Simulation summary

1. MgCl2 (Pnma): DFT-LDA TD-DFT optical penetration depth δ<sub>p</sub> at λ = 30.4 nm 381.9 nm, TD-DFT optical penetration depth δ<sub>p</sub> at λ = 58.4 nm 11.6 nm, TDDFT reflectance at 30.4 nm 0.26 %, TDDFT reflectance at 58.4 nm 9.5 %, absorption length ratio L<sub>abs</sub>(30.4 nm)/L<sub>abs</sub>(58.4 nm) 32.9
2. GeSi4C5 (I-4): DFT-LDA TD-DFT optical penetration depth δ<sub>p</sub> at λ = 30.4 nm 48.8 nm, TD-DFT optical penetration depth δ<sub>p</sub> at λ = 58.4 nm 12.2 nm, TDDFT reflectance at 30.4 nm 0.66 %, TDDFT reflectance at 58.4 nm 32.0 %
3. indium monosulfide (InS) (Pnnm): DFT-LDA TD-DFT optical penetration depth δ<sub>p</sub> at λ = 30.4 nm 33.8 nm, TD-DFT optical penetration depth δ<sub>p</sub> at λ = 58.4 nm 20.5 nm, TDDFT reflectance at 30.4 nm 0.16 %, TDDFT reflectance at 58.4 nm 3.3 %, absorption length ratio L<sub>abs</sub>(30.4 nm)/L<sub>abs</sub>(58.4 nm) 1.6
4. CoU<sub>2</sub>S<sub>5</sub> (C2/c): r2SCAN meta-GGA TD-DFT optical penetration depth δ<sub>p</sub> at λ = 30.4 nm 28.9 nm, TD-DFT optical penetration depth δ<sub>p</sub> at λ = 58.4 nm 10.7 nm, TDDFT reflectance at 30.4 nm 0.92 %, TDDFT reflectance at 58.4 nm 13.9 %, absorption length ratio L<sub>abs</sub>(30.4 nm)/L<sub>abs</sub>(58.4 nm) 2.7
5. cubic K<sub>2</sub>LiAlH<sub>6</sub>: DFT-LDA TD-DFT optical penetration depth δ<sub>p</sub> at λ = 30.4 nm 60.5 nm, TD-DFT optical penetration depth δ<sub>p</sub> at λ = 58.4 nm 25.0 nm, TDDFT reflectance at 30.4 nm 0.51 %, TDDFT reflectance at 58.4 nm 1.4 %, absorption length ratio L<sub>abs</sub>(30.4 nm)/L<sub>abs</sub>(58.4 nm) 2.4
6. Rb<sub>2</sub>CrCl<sub>6</sub> (I4/mmm): DFT-LDA TD-DFT optical penetration depth δ<sub>p</sub> at λ = 30.4 nm 79.5 nm, TD-DFT optical penetration depth δ<sub>p</sub> at λ = 58.4 nm 8.2 nm, TDDFT reflectance at 30.4 nm 0.46 %, TDDFT reflectance at 58.4 nm 12.0 %, absorption length ratio L<sub>abs</sub>(30.4 nm)/L<sub>abs</sub>(58.4 nm) 9.7
7. SbCl3 (P63/m): DFT-LDA TD-DFT optical penetration depth δ<sub>p</sub> at λ = 30.4 nm 147.4 nm, TD-DFT optical penetration depth δ<sub>p</sub> at λ = 58.4 nm 13.7 nm, TDDFT reflectance at 30.4 nm 0.22 %, TDDFT reflectance at 58.4 nm 7.1 %, absorption length ratio L<sub>abs</sub>(30.4 nm)/L<sub>abs</sub>(58.4 nm) 10.7
8. LiICl<sub>6</sub> (R-3): DFT-LDA TD-DFT optical penetration depth δ<sub>p</sub> at λ = 30.4 nm 310.4 nm, TD-DFT optical penetration depth δ<sub>p</sub> at λ = 58.4 nm 11.3 nm, TDDFT reflectance at 30.4 nm 0.29 %, TDDFT reflectance at 58.4 nm 9.9 %, absorption length ratio L<sub>abs</sub>(30.4 nm)/L<sub>abs</sub>(58.4 nm) 27.6
9. CsBCl<sub>4</sub> (I4<sub>1</sub>/amd): DFT-LDA TD-DFT optical penetration depth δ<sub>p</sub> at λ = 30.4 nm 181.7 nm, TD-DFT optical penetration depth δ<sub>p</sub> at λ = 58.4 nm 11.1 nm, TDDFT reflectance at 30.4 nm 0.35 %, TDDFT reflectance at 58.4 nm 8.1 %, absorption length ratio L<sub>abs</sub>(30.4 nm)/L<sub>abs</sub>(58.4 nm) 16.4
10. Ac5BiS4 (I4/m): DFT-LDA TD-DFT optical penetration depth δ<sub>p</sub> at λ = 30.4 nm 69.0 nm, TD-DFT optical penetration depth δ<sub>p</sub> at λ = 58.4 nm 8.3 nm, TDDFT reflectance at 30.4 nm 0.41 %, TDDFT reflectance at 58.4 nm 7.8 %, absorption length ratio L<sub>abs</sub>(30.4 nm)/L<sub>abs</sub>(58.4 nm) 8.3
11. W<sub>4</sub>Tc (I4/m): DFT-LDA TD-DFT optical penetration depth δ<sub>p</sub> at λ = 30.4 nm 12.3 nm, TD-DFT optical penetration depth δ<sub>p</sub> at λ = 58.4 nm 5.1 nm, TDDFT reflectance at 30.4 nm 1.18 %, TDDFT reflectance at 58.4 nm 45.3 %
12. NiRhIr6 (Fm-3m): r2SCAN meta-GGA TD-DFT optical penetration depth δ<sub>p</sub> at λ = 30.4 nm 13.4 nm, TD-DFT optical penetration depth δ<sub>p</sub> at λ = 58.4 nm 3.9 nm, TDDFT reflectance at 30.4 nm 2.87 %, TDDFT reflectance at 58.4 nm 26.7 %